## Cd3TeS2 (No. 43)
r2SCAN+rVV10 results
hole mass (along c): 0.69 m_e
hole mass (along a): 0.69 m_e
hole mass (along b): 1.9 m_e

## SrCu5P2 (No. 71)
r²SCAN results
elastic constant (C11): 162 GPa
elastic constant (C12): 61.6 GPa
elastic constant (C13): 73.0 GPa
elastic constant (C22): 225 GPa
elastic constant (C23): 48.3 GPa
elastic constant (C33): 197 GPa

## YBr3 (No. 148)
HSE06+D3 results
theoretical smallest direct gap: 5.409 eV
shear modulus (Hill average): 4.49 GPa
Young's modulus (Hill average): 11.60 GPa
elastic constant C11: 26.09 GPa
elastic constant C12: 12.40 GPa
elastic constant C13: 1.96 GPa

## Ta5B2As (No. 140)
r²SCAN results
absorption of a small sphere in water (400 to 700 nm): 13 μm²/μm³
absorption of a small sphere in water (700 to 1350 nm): 4.7 μm²/μm³

## AuAs2 (No. 15)
r²SCAN results
elastic constant (C44): 32.7 GPa
elastic constant (C55): 45.3 GPa
elastic constant (C66): 16.5 GPa
elastic constant (C15): -18.3 GPa
elastic constant (C25): -24.0 GPa
elastic constant (C35): -26.3 GPa

## MgAm2VO6 (No. 12)
r2SCAN+U results
electron mass (at 12° from the normal to the bc plane): 2.6 m_e
electron mass (along b): 6.8 m_e
electron mass (at 12° from c): 8.4 m_e

## cubic Rb2GeF6 (No. 225)
r²SCAN results
mean electron effective mass: 0.63 electron masses

## Ti2NbAu (No. 123)
r²SCAN results
quadrupole coupling size (Nb): 68.8 MHz
highest NQR line (Nb): 11.5 MHz

## FeCoAlB2 (No. 38)
r²SCAN results
electrons per atom (filled shells, B 2p): 2.7
band centre from the Fermi level (filled shells, B 2p): -6.18 eV

## NiWSiO6 (No. 149)
r2SCAN+U results
theoretical band gap: 2.39 eV

## YCu4Sn (No. 216)
r²SCAN results
formation energy: -0.20 eV per atom

## Pd2TeSe2S (100) surface (No. 4), film 18.3 angstroms in thickness
PBEsol results
surface energy: 0.51 J/m²

## SrAg2TiF8 (P2/m)
r²SCAN results
electrons per atom (filled shells, Ag 4d): 9.9
band centre from the valence band top (filled shells, Ag 4d): -1.02 eV
electrons per atom (filled shells, Ti 3d): 1.7
band centre from the valence band top (filled shells, Ti 3d): -5.84 eV
electrons per atom (filled shells, F 2p): 5.6
band centre from the valence band top (filled shells, F 2p): -4.32 eV

## R-Nb2O5, uniaxial [010] strain of -2%
G0W0+BSE results
binding energy of the lowest direct exciton: 0.874 eV
refractive index at 589 nm with excitons: 2.237
experimental value: unstrained Nb2O5 (B, C2/c): refractive index 2.64 (at 632.8 nm)

## Cu2WO4 (No. 2), temp. 300 K
r²SCAN results
median free path (heat carriers): 8.9 nm
median speed (heat carriers): 1.6 km/s
median lifetime (heat carriers): 5.2 ps

## 2H-CuGaO2 (P63/mmc)
WC results
mean electron effective mass: 0.45 electron masses

## Pt2In3 (No. 164)
PBEsol + spin-orbit coupling results
phonon energy below which half of the resistivity at 77 K lies: 8.5 meV

## YSc2HfP4 (No. 10)
r²SCAN results
absorption of a small sphere in water (400 to 700 nm): 12 μm²/μm³
absorption of a small sphere in water (700 to 1350 nm): 9.3 μm²/μm³

## KTlO2 (R-3m), Sn on Tl's site, in the growth that favours it most
r2SCAN with HSE06 band edges results
remark: further charges may be stable
formation energy with Fermi level at valence band top (charge +1): -2.13 eV
formation energy with Fermi level at valence band top (charge 0): -0.08 eV

## Cd3Se2S (No. 36)
strained cells' stresses (r2SCAN+rVV10) results
longitudinal modulus, as AMSET was given it: 76 GPa

## Cu2Fe3Sb(PO4)6 (No. 1)
r2SCAN+U results
field gradient Vzz (Sb): -3.33 ×10²¹ V/m²
field gradient's asymmetry (Sb): 0.41
quadrupole coupling size (Sb): 43.7 MHz
highest NQR line (Sb): 12.7 MHz

## Ac3Cu (Cmcm), (010) surface
r²SCAN results
surface energy: 0.60 J/m²

## ZnNiCoF6 (No. 163)
r2SCAN+U results
formation energy: -2.39 eV per atom

## Ca3PdP2 (No. 62)
r2SCAN shifted to the HSE06 gap results
theoretical onset above band gap: 0.16 eV
onset of direct absorption at 10 per μm: 1.76 eV
direct absorption at 589 nm: 23 per μm
efficiency of an ideal solar cell 0.5 μm thick by direct absorption: 21.0 %

## Y3In4 (No. 71)
r²SCAN results
electrons per atom (filled shells, Y 4d): 2.1
band centre from the Fermi level (filled shells, Y 4d): -1.69 eV
electrons per atom (filled shells, In 5s): 1.1
band centre from the Fermi level (filled shells, In 5s): -6.12 eV
electrons per atom (filled shells, In 5p): 2.2
band centre from the Fermi level (filled shells, In 5p): -2.60 eV

## UTe4Br5 (P-1), (010) surface, ending in Br over Br and Te
r2SCAN+rVV10 results
filled surface states above valence top: 0.25 eV
tensile surface stress averaged over directions: 0.2 N/m

## C15H15N3O3S (No. 2)
r2SCAN+rVV10 results
distance to the next valence band: 0.00 eV

## CuFeCoGe2 (No. 13)
r²SCAN results
density of states within about 0.4 eV of the Fermi level: 0.570 states/eV per atom

## N18.18O45.45Si36.36 glass, Nb-on-Si substitution (Nb(Si)), average over sites
HSE06 results
remark: this method missed its lab check in oxides; a learned potential made the glass; HSE06 spreads holes too much in silica
vertical level above valence band (charge +1 to 0): 3.32 eV
vertical level below conduction band (charge +1 to 0): 2.14 eV
vertical level above valence band (charge 0 to +1): 1.18 eV
vertical level below conduction band (charge 0 to +1): 4.27 eV
vertical level above valence band (charge 0 to -1): 5.45 eV
vertical level below conduction band (charge 0 to -1): 0.00 eV

## gamma-SnF2 (No. 92), holes in the valence band
r2SCAN + spin-orbit coupling results
Seebeck coefficient at 600 K (doping 1e+18 per cm³): 639 μV/K
Seebeck coefficient at 600 K (doping 1e+19 per cm³): 441 μV/K
Seebeck coefficient at 600 K (doping 1e+20 per cm³): 249 μV/K
Seebeck coefficient at 600 K (doping 1e+21 per cm³): 92 μV/K

## Pb2V3O9 (No. 9), gap: own, wavelength: 589, thickness: 100
r2SCAN+U with independent particles and r2SCAN+U's gap results
spread of the onset of absorption between polarisations: 0.27 eV
absorption coefficient at 589 nm: 0.33 per μm
limiting solar efficiency of a film 100 nm thick: 5.2 %
electronic permittivity by independent particles: 5.71

## Zr3TaSe8 (No. 166)
r2SCAN+rVV10 results
mean Bader charge (Zr): 1.98 e
mean Bader charge (Ta): 1.87 e
mean Bader charge (Se): -0.98 e